awaruite (FeNi$_{3}$) | HSEsol | heat of formation: -0.2 eV per atom
Ge2 Sb2 Ta1 Zr1 (P4mm) | r2SCAN meta-GGA | heat of formation: -0.4 eV per atom
NiWO4 (P2/c) | PBE+D3 | heat of formation: -1.7 eV per atom; vs measured: formation enthalpy -1128.8 kJ/mol (monoclinic, 298 K)
BaNd$_{3}$CuTe$_{4}$ (R3m, #160) | r2SCAN meta-GGA | heat of formation: -1.4 eV per atom
spinel zinc rhodate | r2SCAN+rVV10 | heat of formation: -1.2 eV per atom
PdAu (R-3m) | PET-MAD-S 1.6 (machine-learned potential) | heat of formation: -0.1 eV per atom
Y$_{2}$Pt$_{4}$CuAs$_{3}$ (P-4m2, #115) | r2SCAN meta-GGA | heat of formation: -0.8 eV per atom
La6PdGe2 (P-62m) | r2SCAN meta-GGA | heat of formation: -0.7 eV per atom
SrMg$_{30}$NiO$_{32}$ (P4/mmm, #123) | r2SCAN+U | heat of formation: -2.9 eV per atom
Y$_{2}$PdPt (P4/mmm, #123) | r2SCAN meta-GGA | heat of formation: -1.1 eV per atom
Tl$_{2}$Cu$_{3}$(SeO$_{3}$)$_{6}$ (P-1, #2) | r2SCAN+U | heat of formation: -0.9 eV per atom
Mn$_{3}$Ni$_{12}$In (P4/mmm, #123) | r2SCAN meta-GGA | heat of formation: -0.2 eV per atom